Formula	Space group	Case	Theory	Result
half-Heusler ZrNiSb	-	-	DFT (r2SCAN)	convex hull distance ΔE_hull 37 meV per atom; cohesive energy Ec 4.99 eV atom⁻¹; total DOS at the Fermi energy 0.55 per eV per atom; band value of the electronic specific heat coefficient 3.90 mJ/(mol K²); ρ_calc 7.90 g/cc; formation energy per atom including spin-orbit coupling -0.687 eV atom⁻¹
LaCePd₆	P4/mmm, no. 123	-	DFT (r2SCAN)	convex hull distance ΔE_hull 0.0 meV per atom; cohesive energy Ec 4.90 eV atom⁻¹; total DOS at the Fermi energy 0.52 per eV per atom; band value of the electronic specific heat coefficient 9.68 mJ/(mol K²); ρ_calc 10.51 g/cc
Y₂Fe₂Al₂C	C2/m, no. 12	-	DFT (r2SCAN)	convex hull distance ΔE_hull 73 meV per atom; cohesive energy Ec 4.96 eV atom⁻¹; total DOS at the Fermi energy 0.41 per eV per atom; band value of the electronic specific heat coefficient 6.86 mJ/(mol K²); ρ_calc 4.87 g/cc
WCr	-	(001) film, ~12 Å thick, outermost W replaced by Ta	PBEsol+DMFT	electronic heat capacity coefficient 7.444 mJ/(mol K²)
HfTi₂P	Cmcm, no. 63	-	DFT (r2SCAN)	convex hull distance ΔE_hull 0.0 meV per atom; cohesive energy Ec 5.72 eV atom⁻¹; total DOS at the Fermi energy 0.71 per eV per atom; band value of the electronic specific heat coefficient 6.72 mJ/(mol K²); ρ_calc 7.66 g/cc; formation energy per atom including spin-orbit coupling -0.942 eV atom⁻¹
Ag₅AuSe₄	C2/m, no. 12	-	DFT (r2SCAN)	convex hull distance ΔE_hull 69 meV per atom; cohesive energy Ec 2.85 eV atom⁻¹; total DOS at the Fermi energy 0.19 per eV per atom; band value of the electronic specific heat coefficient 4.5 mJ/(mol K²); ρ_calc 8.15 g/cc; formation energy per atom including spin-orbit coupling -0.063 eV atom⁻¹
TiCo6Al6	Immm	-1% biaxial strain in the (001) plane	PBEsol+DMFT	electronic heat capacity coefficient 56.99 mJ/(mol K²)
Ti₈Fe₆IrRh	I4/mmm, no. 139	-	PBEsol+DMFT	electronic heat capacity coefficient 40.93 mJ/(mol K²)
ZnMo₂O₄	Fd3̄m, no. 227	-	r2SCAN+U	vibrational contribution to the entropy at 50 K 7.7 J/(mol K); vibrational contribution to the entropy at 100 K 30.8 J/(mol K); vibrational contribution to the entropy at 200 K 84.7 J/(mol K); vibrational contribution to the entropy at 298 K 133.0 J/(mol K); vibrational contribution to the entropy at 600 K 238.7 J/(mol K); vibrational contribution to the entropy at 1000 K 323.4 J/(mol K)
L12 TiCo₃	-	-	PBEsol+DMFT	electronic heat capacity coefficient 24.916 mJ/(mol K²)
Ce₃SiN₅	I4/mcm, no. 140	-	DFT (r2SCAN)	convex hull distance ΔE_hull 0.0 meV per atom; cohesive energy Ec 6.10 eV atom⁻¹; total DOS at the Fermi energy 0.44 per eV per atom; band value of the electronic specific heat coefficient 9.27 mJ/(mol K²); ρ_calc 7.20 g/cc
Ra2ScIrO6	Fm-3m	-	DFT (r2SCAN)	convex hull distance ΔE_hull 0.0 meV per atom; cohesive energy Ec 5.66 eV atom⁻¹; total DOS at the Fermi energy 0.28 per eV per atom; band value of the electronic specific heat coefficient 6.7 mJ/(mol K²); ρ_calc 9.30 g/cc; formation energy per atom including spin-orbit coupling -2.554 eV atom⁻¹